La₂₁Fe₈C₁₂Bi₇(110) surface (Fm3̄m, no. 225), terminated by 2 Bi, with 2 La and 4 La beneath / r²SCAN / perpendicular relaxation of the outermost bismuth atoms away from the slab's central plane: -0.22 Å
DyZn₂(011) surface (Imma, no. 74), DyZn-terminated, with Zn beneath / r²SCAN / perpendicular relaxation of the outermost dysprosium atoms away from the slab's central plane: -0.04 Å / perpendicular relaxation of the outermost zinc atoms away from the slab's central plane: -0.23 Å
SrMn₂Sb₂(202̄1) surface (P3̄m1, no. 164), terminated by half a layer of Sr, with Mn beneath / r2SCAN+rVV10 / perpendicular relaxation of the outermost strontium atoms away from the slab's central plane: -0.15 Å
Mg₂Ge₃O₈(100) surface (C2/m, no. 12), Mg-terminated, with 4 O beneath / r²SCAN / perpendicular relaxation of the outermost magnesium atoms away from the slab's central plane: -0.52 Å
KAs₄O₆(N₃) (P6/mmm, no. 191), (0001)-oriented surface, terminated by half a layer of K, with 3 O beneath / r²SCAN / perpendicular relaxation of the outermost potassium atoms away from the slab's central plane: -0.60 Å
Sc4AgGaAl2 (R-3m), (11-20) surface, ending in Sc4AgGaAl2 over Sc4AgGaAl2 / r²SCAN / perpendicular relaxation of the outermost scandium atoms away from the slab's central plane: 0.01 Å / perpendicular relaxation of the outermost gallium atoms away from the slab's central plane: -0.26 Å / perpendicular relaxation of the outermost aluminum atoms away from the slab's central plane: 0.28 Å / perpendicular relaxation of the outermost silver atoms away from the slab's central plane: -0.13 Å